When monoclinic Al₇BN₈ (space group Cm) is calculated with r²SCAN, the mean on-site force constant Φ_ii of Al is 371 N/m, the mean on-site force constant Φ_ii of B is 239 N/m and the mean on-site force constant Φ_ii of N is 358 N/m.
We ran r²SCAN on wesselsite (strontium copper tetrasilicate) and found that its mean on-site force constant Φ_ii of Sr is 110 N/m, its mean on-site force constant Φ_ii of Cu is 250 N/m, its mean on-site force constant Φ_ii of Si is 769 N/m and its mean on-site force constant Φ_ii of O is 366 N/m.
We ran r²SCAN on Cs3AuGe4 (space group Pmmn) and found that its mean on-site force constant Φ_ii of Cs is 23 N/m, its mean on-site force constant Φ_ii of Au is 78 N/m and its mean on-site force constant Φ_ii of Ge is 106 N/m.
We ran r²SCAN on AgGaO2 (space group Pna21) and found that its mean on-site force constant Φ_ii of Ag is 51 N/m, its mean on-site force constant Φ_ii of Ga is 358 N/m and its mean on-site force constant Φ_ii of O is 226 N/m.
We ran r2SCAN+rVV10 on triclinic C₂H₃KN₈O₂ (space group P1̄) and found that its mean on-site force constant Φ_ii of K is 42 N/m, its mean on-site force constant Φ_ii of C is 882 N/m, its mean on-site force constant Φ_ii of O is 369 N/m, its mean on-site force constant Φ_ii of N is 691 N/m and its mean on-site force constant Φ_ii of H is 248 N/m.
When orthorhombic Tl₂TiO₃ (space group Pnma) is calculated with r²SCAN, the mean on-site force constant Φ_ii of Tl is 57 N/m, the mean on-site force constant Φ_ii of Ti is 449 N/m and the mean on-site force constant Φ_ii of O is 174 N/m.